Computed values

Cs₂NaSbBr₆ [Fm3̄m] by r2SCAN+rVV10 -> volume of the conventional unit cell 1421 Å³, number of atoms in the cell 40, volume per atom 35.52 Å³
VCrP₂Se₈ [C2] by rVV10 -> volume of the conventional unit cell (Z = 2) 579.7 Å³
Zr₁₀CrSb₅ [I422] by GGA-PBE -> volume of the conventional unit cell 697.6 Å³, number of atoms in the cell 32
Ca₃NP [Pm3̄m] by SevenNet-0 (machine-learned potential) -> volume of the conventional unit cell (5 atoms) 104.3 Å³
ReRu₃ [P6₃/mmc] by GGA-PBE -> volume of the conventional unit cell 111.8 Å³, number of formula units Z 2
Sc2GaY3N6 [Cm] by PET-MAD-S 1.6+D3(BJ) (machine-learned potential) -> volume of the conventional unit cell 311.9 Å³, number of formula units Z 2
Hf₂PbC MAX phase by r²SCAN -> volume of the conventional unit cell (Z = 2) 143.5 Å³, volume per atom 17.94 Å³
RhCo [P6̄m2] by LDA -> volume of the conventional unit cell 23.84 Å³, number of formula units Z 1
Ga5P2As2Sb [R3m] by r²SCAN -> volume of the conventional unit cell (hexagonal axes) 686.1 Å³, number of atoms in the cell 30
GeSi3 [P-4m2] by revTPSS -> volume of the conventional unit cell (4 atoms) 83.14 Å³, volume per atom 20.79 Å³
BaSr₂AlO [P4/mmm] by SevenNet-0 (machine-learned potential) -> volume of the conventional unit cell 150.2 Å³, number of formula units Z 1
HgGa₄P₄Te [R3m] by HSE -> volume of the conventional unit cell (hexagonal axes) 681.6 Å³, number of atoms in the cell 30
C₁₄H₁₂Ag₂F₆N₄O₄ [P1̄] by r2SCAN+rVV10 -> volume of the conventional unit cell (42 atoms) 426.2 Å³
La₂PdPtAu₂Al₄ [Amm2] by HSE -> volume of the conventional unit cell 408.8 Å³, number of atoms in the cell 20, volume per atom 20.44 Å³
Ru₃Zn₂Si [P2/m] by mBEEF -> volume of the conventional unit cell 77.41 Å³, number of atoms in the cell 6
LiB [P6₃/mmc] by PET-OMAD-S (machine-learned potential) -> volume of the conventional unit cell (Z = 2) 42.58 Å³, volume per atom 10.65 Å³